First-principles data

Hf2ZrNbO8 in Amm2, +3% shear strain between [001] and [010] | vdW-DF-cx (remark: doubtful) | N(E) within ~0.4 eV of E_F 0.302 states/eV per atom
HfMo2 in Fd-3m, neutral carbon interstitial (C(i)), 24-atom cell | PBE | N(E) within ~0.4 eV of E_F 0.608 states/eV per atom
Y2BiAs in P4/mmm | PBE | N(E) within ~0.4 eV of E_F 0.125 states/eV per atom | largest normal-mode wavenumber at the simulation cell's Brillouin-zone center 182.9 cm-1 | ΔE_mix vs. Fm-3m YAs and Fm-3m YBi 90.46 meV per atom
Re3MoO12 in P4/mmm, neutral molybdenum-on-rhenium antisite (Mo(Re)) (site 2 of 2), 32-atom cell | PBEsol | N(E) within ~0.4 eV of E_F 0.185 states/eV per atom